Simulation summary

When Im-3m tantalum(100) on a Fm-3m calcium selenide (100) substrate is calculated with r2SCAN+rVV10, the minimum atom–atom distance between film and substrate is 2.72 Å and the interface dipole is 1.43 eV.
We ran r2SCAN+rVV10 on I4/mmm Sr3Ti2O7(001) on a Fd-3m germanium(100) substrate and found that its minimum atom–atom distance between film and substrate is 1.95 Å and its interface dipole is -3.32 eV.
We ran r2SCAN+rVV10 on P21/m hafnium tritelluride (10-1) on a F-43m boron nitride (110) substrate and found that its minimum atom–atom distance between film and substrate is 3.05 Å and its interface dipole is 0.04 eV.
When P6/mmm SrPd5(10-10) on an I-4 zinc aluminum selenide (100) substrate is calculated with r2SCAN+rVV10, the minimum atom–atom distance between film and substrate is 2.35 Å and the interface dipole is -0.48 eV.
When Fm-3m LaSe(100) on I4/mmm Ba2ZrO4(001), fit 2 is calculated with r2SCAN+rVV10, the minimum atom–atom distance between film and substrate is 2.44 Å and the interface dipole is 1.83 eV.
We ran r2SCAN+rVV10 on Imm2 copper germanium telluride (010) on a R-3m copper aluminum oxide (01-12) substrate and found that its minimum atom–atom distance between film and substrate is 2.18 Å and its interface dipole is 0.23 eV.
When P41212 silica(100) on a R-3m RbLuO2(10-14) substrate is calculated with r2SCAN+rVV10, the minimum atom–atom distance between film and substrate is 1.60 Å.
We ran r2SCAN+rVV10 on I4/m Zr5Te4(110) on P42/mmc PtS(110) and found that its minimum atom–atom distance between film and substrate is 2.56 Å and its interface dipole is -1.74 eV.